We ran r2SCAN on Sc4Rh2In5 in P2/m and found that its modulus of rigidity is 39.8 GPa, its Young's modulus is 102 GPa, its Poisson coefficient is 0.29, its volumetric mass density is 6.87 g/cm^3, its bulk modulus is 78.7 GPa and its elastic anisotropy (universal index) is 0.36.

When Sr7Bi3O2 in I4/mmm, No. 139 is calculated with r2SCAN+rVV10, the modulus of rigidity is 22 GPa and the Young's modulus is 55 GPa.

We ran r2SCAN on BiRuO4 in C2/c, No. 15 and found that its modulus of rigidity is 63.4 GPa, its Young's modulus is 158 GPa, its Poisson coefficient is 0.25, its volumetric mass density is 8.35 g/cm^3, its bulk modulus is 90.5 GPa and its elastic anisotropy (universal index) is 2.4.

When MgPd4Zn2Ga in P4/mmm is calculated with r2SCAN, the modulus of rigidity is 44.4 GPa, the Young's modulus is 121 GPa, the Poisson coefficient is 0.36, the volumetric mass density is 9.35 g/cm^3, the bulk modulus is 143 GPa and the elastic anisotropy (universal index) is 2.8.